First-principles data

Crystal; Symmetry; Theory; Result
tetragonal Mg5RhAu4 intermetallic; P4/mmm, No. 123; r²SCAN; "interband ε2 (0.5 eV) 97; interband ε2 (0.75 eV) 67; interband ε2 (1 eV) 53; interband ε2 (1.25 eV) 32; interband ε2 (1.5 eV) 27; interband ε2 (2 eV) 14"
rhombohedral ordered Mg0.5Cd0.5S0.5Te0.5; R3m, No. 160; LDA; calculated band gap 0.63 eV
monoclinic Ca5GeSe6; C2/m, No. 12; r²SCAN+rVV10; mean electron mass 0.42 m_e
Pd5AuGe; P4/mmm; r²SCAN; "density 11.96 g/cm³; energy above competing phases 9 meV/atom; cohesive energy 4.24 eV/atom; states at Fermi level 0.36 per eV per atom"